First-principles data

Formula, Symmetry, System, Method, Remark, Result, measured
trigonal RbIrSbO₆, P312, -, OFR2, -, net magnetic moment 0.30 μB/atom, -
Na2TiF6, P321, -, r2SCAN shifted to the HSE06 gap, -, refractive index at long wavelengths 1.46; electronic permittivity 2.13; refractive index at 589 nm 1.47; birefringence at long wavelengths 0.008; birefringence at 589 nm 0.008; Abbe number 52, "refractive index 1.419 (at 589 nm, middle principal value)"
Sc3N2, P-3m1, +1.5% biaxial strain in the (0001) plane, DFT (r2SCAN), -, "density of states within about 0.2 eV of the Fermi level 0.328 states/eV per atom; energy relative to the unstrained cell 7.106 meV/atom; mean in-plane stress, positive in tension 5.224 GPa", -
rhombohedral Ti₂Ge₅C₇, R3m, constrained to the Ti₂Si₅C₇ lattice, DFT-PBEsol, -, theoretical band gap 0.82 eV, -
rhombohedral RbAgF₆, R-3m, -, optB88-vdW, doubtful, mean electron effective mass 2.97 m_e, -
TlAg3HfS4, P-43m, -, hybrid DFT (HSE06), -, theoretical band gap 2.96 eV, -
orthorhombic CaRh₆Sn₆, Immm, -, DFT (r2SCAN), -, mean Bader basin volume (Ca) 13.2 Å³; mean Bader basin volume (Rh) 18.3 Å³; mean Bader basin volume (Sn) 19.3 Å³, -
trigonal Nb₃WMn₈, P3m1, -, DFT (r2SCAN), -, bulk modulus 120 GPa, -
La2ZnGa3, Fmmm, -, DFT (r2SCAN), -, "electrons per atom (filled shells, La 5d) 2.1; band centre from the Fermi level (filled shells, La 5d) -1.66 eV; electrons per atom (filled shells, La 4f) 0.1; band centre from the Fermi level (filled shells, La 4f) -1.26 eV; electrons per atom (filled shells, Zn 3d) 9.9; band centre from the Fermi level (filled shells, Zn 3d) -7.20 eV", -
hexagonal La₂CoGe₃, P6/mmm, -, DFT (r2SCAN), -, states at the Fermi level 0.47 per eV per atom, -
rhombohedral Y₂Ir₃Zn, R-3m, -, DFT (r2SCAN), -, field gradient Vzz (Y) 0.05 ×10²¹ V/m²; field gradient's asymmetry (Y) 0.00; field gradient Vzz (Zn) -6.87 ×10²¹ V/m²; field gradient's asymmetry (Zn) 0.00; quadrupole coupling size (Zn) 20.3 MHz; highest NQR line (Zn) 6.08 MHz, -
tetragonal PdRh₂Se₄, I4₁/amd, "neutral palladium vacancy, 28-site supercell", DFT (r2SCAN), -, density of states within about 0.4 eV of the Fermi level 0.541 states/eV per atom, -
SrNbVO6, P3, -, DFT (r2SCAN), signs depend on the cell's orientation, piezoelectric stress coefficient (e11) -0.21 C/m²; piezoelectric stress coefficient (e14) -0.07 C/m²; piezoelectric stress coefficient (e15) 0.30 C/m²; piezoelectric stress coefficient (e22) 0.25 C/m²; piezoelectric stress coefficient (e31) 0.27 C/m²; piezoelectric stress coefficient (e33) 0.25 C/m², -
hexagonal YBr₂F, P6₃/mmc, -, r2SCAN+rVV10 shifted to the HSE06 gap, -, refractive index at long wavelengths 1.91; electronic permittivity 3.63; refractive index at 589 nm 1.95; birefringence at long wavelengths 0.001; birefringence at 589 nm 0.002; Abbe number 32, -
cubic La2O3, Ia-3, "ion: Cu, by: interstitial, directions: 1", "r2SCAN (on a learned potential's structures, which DFT didn't relax again where its forces were small, with any size correction from that potential's own relaxations)", -, migration barrier for interstitial Cu along the easiest path 1.33 eV, -
tetragonal WMo₆, I4/mmm, -, DFT (r2SCAN), -, mean Bader basin volume (W) 16.6 Å³; mean Bader basin volume (Mo) 15.5 Å³, -
YScCF2, P3m1, -, DFT (r2SCAN), -, powder d 12.7 pm/V; largest d with pump and harmonic polarised alike 18.1 pm/V; Miller ratio 0.080 pm/V, -
HfO₂(110) (polar orthorhombic hafnia structure)–Ta(110) interface, -, -, r2SCAN+rVV10 with HSE06 band edges, -, electron barrier 2.08 eV, -
orthorhombic RbMgAuSe₂, Cmme, -, r2SCAN+rVV10, -, elastic constant (C44) 13.7 GPa; elastic constant (C55) 11.0 GPa; elastic constant (C66) 3.5 GPa, -
orthorhombic K₂FeO₄, Pnma, -, r2SCAN+U, -, mean spins with what they induce (Fe) 2 μB, -
tetragonal La₃CrN₅, I4/mcm, "(100) surface plane, La-terminated, with 2 N beneath", DFT (r2SCAN), "The ionisation energy lies outside the usual range, so it may be wrong", tensile surface stress averaged over directions 1.1 N/m, -
orthorhombic BaGaF₅, P2₁2₁2₁, -, DFT (r2SCAN), -, electron Frohlich coupling 4.64; electron polaron binding 197 meV; electron polaron mass 1.9 m_e; mean longitudinal polar phonon 40 meV, -
monoclinic Ca₃Mg₂In₄, C2/m, -, DFT (r2SCAN), -, width of hyperbolic range 0.00 eV; mean interband ε2 from 800 to 2500 nm 34, -
tetragonal LaCu₂ZnAl, I-4m2, -, DFT (r2SCAN), -, states at the Fermi level per eV per atom of its element (La 5d) 1.42; states at the Fermi level per eV per atom of its element (La 4f) 0.13; states at the Fermi level per eV per atom of its element (Cu 3d) 0.14; states at the Fermi level per eV per atom of its element (Zn 3d) 0.015; states at the Fermi level per eV per atom of its element (Al 3p) 1.11, -